Computed values

Task: estimate the PET-OMAD-S (machine-learned potential) result for Mg2ScPb (P4/mmm).
Answer: lowest optical-branch frequency at the BZ center (negative for an imaginary mode) 118.9 cm^-1

Q: What does r2SCAN give for Ba3Ru2OsO9 (R-3m)?
A: The magnitude of the Ru spin magnetic moment with spin-orbit coupling is 0.61 Bohr magnetons, the magnitude of the Os spin magnetic moment with spin-orbit coupling is 0.86 Bohr magnetons, the magnitude of the O spin magnetic moment with spin-orbit coupling is 0.11 Bohr magnetons and the spin contribution to the total magnetic moment with SOC is 0.26 μB per formula unit.

Q: What does r2SCAN give for FeNiP (P4/nmm)?
A: The Fe 3d contribution to N(EF) in states per eV per Fe atom is 0.64, the Ni 3d contribution to N(EF) in states per eV per Ni atom is 0.13 and the P 3p contribution to N(EF) in states per eV per P atom is 0.049.

Task: estimate the r2SCAN+rVV10 result for Sr3SnH2 (Cmcm).
Answer: electron effective mass along the c axis 0.13 m₀, electron mass parallel to the b-axis 0.53 m₀ and electron effective mass me* along the a direction 0.57 m₀

Task: estimate the r2SCAN+rVV10 result for Tl2CdSnCl6 (R-3).
Answer: density of states effective mass for electrons 0.98 m₀, Nc at 300 K 2.4e+19 cm⁻³, energy separation to the next conduction band 1.04 eV, effective hole mass 0.95 m₀, valence band DOS mass 2.7 m₀ and 300 K effective density of valence-band states NV 1.1e+20 cm⁻³

Q: What does r2SCAN give for InSbS4 (Imma) (at T = 300 K)?
A: The phononic part of the thermal conductivity is 4.9 W/(m K), the isotopically pure κph is 4.9 W/(m K), the phonon thermal conductivity κph in grains of size 100 nm is 2.7 W/(m K), the lattice heat diffusivity is 3.1 mm²/s, the volumetric heat capacity at constant volume is 1.57 MJ/(m³ K) and the heat-capacity-weighted anharmonic linewidth (% of frequency) is 2.2.

Q: What does r2SCAN give for LaWN3 (R3c)?
A: The electron polaron coupling constant α is 0.991, the electron polaron binding energy is 71 meV, the conduction-band polaron mass is 1.0 m₀, the Fröhlich electron-phonon coupling parameter for holes is 1.27, the polaronic binding energy of a hole is 92 meV and the effective mass of the hole polaron is 1.8 m₀.

Q: What does DD-r2SCANH with spin-orbit coupling give for Mg3Zn(O2)4 (R-3)?
A: The theoretical Eg is 7.7 eV.